1. ThTiGeO₆ in Cm, No. 8: r2SCAN meta-GGA cell volume per atom 12.7 A^3/atom